[r2SCAN+U] Tl2MgCoF6 (Fm-3m): distance to the convex hull = 1 meV atom⁻¹, mass per unit volume = 7.26 g/cc, ΔHf (incl. SOC) = -2.606 eV per atom
[r²SCAN] CmSi2(112) (No. 141), top layer Si, then Cm: shift of the outer Si atoms toward the vacuum, relative to the slab midplane = 0.11 Å
[HSE06] low-temperature Ag7PS6 argyrodite: theoretical minimum vertical gap between the valence and conduction bands = 1.97 eV, theoretical Eg^SOC = 1.91 eV
[r2SCAN+rVV10] Pm-3m LaPd3(100) on Fd-3m ZnCr2O4(100): shortest film–substrate distance = 2.39 Å, interface dipole = -2.50 eV
[r2SCAN+U] Sr2MnTiO6 (No. 221): formation energy = -2.99 eV per atom
[r²SCAN] VNi2Pt (No. 119): interband contribution to ε2 at 3 eV = 21, interband contribution to ε2 at 5 eV = 5.7
[r²SCAN] Sr2CuAu4Al3 (P-4m2): Sr 4d contribution to N(EF) in states per eV per Sr atom = 0.55, Cu 3d contribution to N(EF) in states per eV per Cu atom = 0.10, Au 5d contribution to N(EF) in states per eV per Au atom = 0.096, Al 3p contribution to N(EF) in states per eV per Al atom = 0.73
[r²SCAN] CuSO4 (copper sulphate) (No. 62): principal EFG component Vzz at the Cu site = -18.9 ×10²¹ V/m², EFG asymmetry (Cu) = 0.24, Cu NQCC (absolute value) = 100 MHz, max. NQR freq. (Cu) = 50.7 MHz, principal EFG component Vzz at the S site = -2.88 ×10²¹ V/m², EFG asymmetry (S) = 0.38
[r²SCAN] B20 NiSi (P213), In substituting for Si, 1 in 16: lattice parameter a = 4.501 Å, average bond length at the dopant site (7 nearest neighbors) = 2.564 Å, relative variation of the volume per atom = 2.472 %
[r2SCAN+rVV10 with HSE06 band edges] Rb2PtCl6 (rubidium hexachloroplatinate(IV)) (No. 225), Pt self-interstitial (remark: further charges may be stable): (0/-1) thermodynamic transition level above the valence band edge = 2.40 eV, (0/-1) thermodynamic transition level below the conduction band edge = 0.76 eV, (-1/-2) thermodynamic transition level above the valence band edge = 2.73 eV, (-1/-2) thermodynamic transition level below the conduction band edge = 0.43 eV
[PET-OMat-S (machine-learned potential)] Al4BNSb4 (No. 160): volume = 23.4 Å³ per atom
[r²SCAN] Zr5FeBi3 (No. 189): theoretical Eg^SOC = 0.00 eV
[r²SCAN] Ba2Au6Ge (No. 164): Ge NQCC (absolute value) = 15.9 MHz, max. NQR freq. (Ge) = 2.65 MHz
[r²SCAN] NaMg4V3O12 (I-42d): static εr = 8.7
[r²SCAN] LaNiAuSn2 (No. 129): average interband contribution to Im(ε) in the 800–2500 nm range = 26
[GGA-PBEsol] Ti2AlN (No. 194), uniaxial ε_[1-100] = +2%, ε⊥ = 0: lowest Γ-point phonon frequency excluding acoustic modes (imaginary reported as negative) = 103.7 cm^-1
[r2SCAN shifted to the HSE06 gap] Cs3EuF7 (No. 8): theoretical excess of the optical onset over the energy gap = 0.02 eV, energy at which direct absorption first reaches 10 per micrometre = 1.36 eV, α_dir(589 nm) = 2.1 per μm, ideal solar cell efficiency η (thickness L = 0.5 μm, direct absorption) = 24.7 %
[r²SCAN] K5H3S5O14 (C2/m): second-order elastic constant C11 = 33.7 GPa, second-order elastic constant C12 = 19.8 GPa, second-order elastic constant C13 = 13.4 GPa, second-order elastic constant C22 = 39.4 GPa, second-order elastic constant C23 = 10.0 GPa, second-order elastic constant C33 = 36.2 GPa
[G0W0@r2SCAN] cubic Laves phase HfMo2: band narrowing at EF from r2SCAN to G0W0 = 2 %, occupied bandwidth from G₀W₀ on top of r²SCAN = 6.97 eV, quasiparticle renormalization factor Z at EF from G₀W₀ on top of r²SCAN = 0.722
[r2SCAN+rVV10] FrLiCu2Cl4 (No. 23): principal EFG component Vzz at the Fr site = 16.1 ×10²¹ V/m², EFG asymmetry (Fr) = 0.29, principal EFG component Vzz at the Li site = 0.025 ×10²¹ V/m², EFG asymmetry (Li) = 0.80, Li NQCC (absolute value) = 0.024 MHz, max. NQR freq. (Li) = 0.013 MHz
[r2SCAN+rVV10] Mo3Rh4Ni (Cmm2): volume = 14.0 Å³ per atom
[r²SCAN] interface between a-Ga0.9Lu0.1O1.09N0.27 and GaN (remark: a learned potential made the glass): density ρ of the insulating film = 5.558 g/cc, insulator ε∞ = 3.836
[r²SCAN] Ca2Ti6O11N2 (No. 8): distance to the convex hull = 78 meV atom⁻¹, crystal binding energy relative to isolated atoms = 6.52 eV per atom, mass per unit volume = 3.71 g/cc
[r2SCAN+SOC] CdSiP2 (cadmium silicon diphosphide) (No. 122), n-type carriers: absolute Seebeck coefficient S(T = 600 K) at doping level N = 1e+18 cm⁻³ = -474 uV/K, absolute Seebeck coefficient S(T = 600 K) at doping level N = 1e+19 cm⁻³ = -282 uV/K, absolute Seebeck coefficient S(T = 600 K) at doping level N = 1e+20 cm⁻³ = -140 uV/K, absolute Seebeck coefficient S(T = 600 K) at doping level N = 1e+21 cm⁻³ = -66 uV/K